| crystal | space group | case | method | remark | result |
|---|---|---|---|---|---|
| EuPdTl2 | Cmcm | - | DFT (r2SCAN) | - | elastic constant (C11) 70.1 GPa; elastic constant (C12) 54.4 GPa; elastic constant (C13) 60.5 GPa; elastic constant (C22) 68.5 GPa; elastic constant (C23) 38.2 GPa; elastic constant (C33) 69.3 GPa |
| Ba3ScTe5 | P63/mcm | electrons | r2SCAN+SOC | The undoped crystal's own electrons and holes change the coefficient by 10 μV/K or more up to 10²¹ per cm³ at 300 K, up to 10²¹ at 600 K and up to 10²¹ at 900 K, and the second set's often at heavier doping and lower temperature too. Those values, of which some even have their sign reversed, hang on the overlap, and on giving electrons and holes the same relaxation time. r2SCAN can close a real gap. HSE06 gives these bands no gap | Seebeck coefficient at 300 K (doping 1e+18 per cm³) -4 μV/K; Seebeck coefficient at 300 K (doping 1e+19 per cm³) -4 μV/K; Seebeck coefficient at 300 K (doping 1e+20 per cm³) -5 μV/K; Seebeck coefficient at 300 K (doping 1e+21 per cm³) 11 μV/K |